We ran GGA-PBE on ordered InTe<sub>0.5</sub>S<sub>0.5</sub> (No. 46) and found that its unit cell volume (16 atoms) is 490.9 Å³.
We ran rigid-ion Morse (force field) on Ge<sub>3</sub>SiO<sub>8</sub> (No. 25) and found that its unit cell volume is 219.5 Å³ and its number of formula units Z is 2.
We ran r²SCAN on NpHS (No. 187) and found that its unit cell volume (3 atoms) is 49.80 Å³.
We ran HSE06 on GaCd<sub>2</sub>CuS<sub>4</sub> (No. 121) and found that its unit cell volume is 354.8 Å³ and its number of formula units Z is 2.